First-principles data

RbTlZnSiTe4 (space group I222)
functional: HSE06
cell volume V (16 atoms): 527.2 Å³
volume per atom: 32.95 Å³

monoclinic TiGeO4 (space group No. 8)
functional: r2SCAN
cell volume V (24 atoms): 273.9 Å³
volume per atom: 11.41 Å³

ScAgGa (space group Imm2)
functional: r2SCAN
cell volume V: 221.9 Å³
number of formula units Z: 4

orthorhombic Eu2RhPdGa4 (space group No. 38)
functional: r2SCAN
cell volume V: 321.4 Å³
number of atoms in the cell: 16

orthorhombic SiGe (space group No. 51)
functional: PBEsol
cell volume V: 85.09 Å³
number of formula units Z: 2
volume per atom: 21.27 Å³

orthorhombic YNbO4 (yttrium orthoniobate) (space group No. 65)
functional: HSE06
cell volume V: 157.4 Å³
number of formula units Z: 2
volume per atom: 13.11 Å³

hexagonal ZrCo3B2 (space group No. 191)
functional: PBEsol
cell volume V: 60.12 Å³
number of formula units Z: 1

YAlN2 (space group I41/amd)
functional: PBEsol
cell volume V (Z = 4): 187.4 Å³
volume per atom: 11.71 Å³

monoclinic Zn3Fe2GeS8 (space group No. 7)
functional: r2SCAN
cell volume V: 583.8 Å³
number of formula units Z: 2
volume per atom: 20.85 Å³

LaGaC3 (space group P6/mmm)
functional: r2SCAN
cell volume V (10 atoms): 149.3 Å³

monoclinic Zr4Pt2NiPd (space group No. 6)
functional: SevenNet-l3i5 (machine-learned potential)
cell volume V: 150.6 Å³
number of atoms in the cell: 8

rhombohedral AgInS2 (silver indium disulfide) (space group No. 166)
functional: PET-OMAD-S (machine-learned potential)
cell volume V (hexagonal axes): 229.8 Å³
number of formula units Z: 3

trigonal CdHg5S6 (space group No. 157)
functional: rev-vdW-DF2
cell volume V (Z = 1): 320.6 Å³

monoclinic TlCoRhSe3 (space group No. 11)
functional: r2SCAN
cell volume V (12 atoms): 271.8 Å³

orthorhombic Be2PH (space group No. 63)
functional: r2SCAN+rVV10
cell volume V (16 atoms): 190.1 Å³

MnFeO2 (space group I41/amd)
functional: PET-OMat-S (machine-learned potential)
cell volume V (Z = 4): 177.8 Å³
volume per atom: 11.11 Å³

monoclinic Mg3TaON3 (space group No. 8)
functional: r2SCAN+rVV10
cell volume V (16 atoms): 161.1 Å³
volume per atom: 10.07 Å³

orthorhombic CoPtSn8 (space group No. 21)
functional: r2SCAN
cell volume V (Z = 2): 458.9 Å³
volume per atom: 22.95 Å³

tetragonal NbNi6Cd (space group No. 123)
functional: LDA
cell volume V: 94.13 Å³
number of atoms in the cell: 8

monoclinic Si2TeS (space group No. 4)
functional: r2SCAN+rVV10
cell volume V: 205.8 Å³
number of formula units Z: 2

orthorhombic SrCaPt2Ga (space group No. 44)
functional: r2SCAN
cell volume V (10 atoms): 224.3 Å³
volume per atom: 22.43 Å³

BaPd2As2 (space group C2/m)
functional: PBE
cell volume V: 218.9 Å³
number of atoms in the cell: 10

Co2Al5 (space group P63/mmc)
functional: PBEsol
cell volume V (Z = 4): 377.2 Å³
volume per atom: 13.47 Å³

orthorhombic Bi (elemental bismuth) (space group No. 69)
functional: PBE+D3(BJ)
cell volume V (8 atoms): 261.4 Å³

InScN2 (space group P3m1)
functional: PBEsol
cell volume V: 59.13 Å³
number of formula units Z: 1

hexagonal Ra2TiSnO6 (space group No. 186)
functional: r2SCAN
cell volume V: 299.0 Å³
number of atoms in the cell: 20

GaAsO4 (space group Cmmm)
functional: LDA
cell volume V: 113.1 Å³
number of atoms in the cell: 12

monoclinic Rh6PtCu (space group No. 12)
functional: r2SCAN
cell volume V: 219.0 Å³
number of atoms in the cell: 16

C4H14I2CoN2O6 (space group P21/c)
functional: HISS
cell volume V: 763.1 Å³
number of atoms in the cell: 58

rhombohedral K3Y3NpSe8 (space group No. 166)
functional: r2SCAN+rVV10
cell volume V (hexagonal axes): 1368 Å³
number of formula units Z: 3
volume per atom: 30.41 Å³

monoclinic CuInW2O8 (space group No. 15)
functional: PBE
cell volume V: 577.0 Å³
number of formula units Z: 4

tetragonal Ge8S3Se4Te (space group No. 123)
functional: LDA
cell volume V: 340.2 Å³
number of formula units Z: 1
volume per atom: 21.26 Å³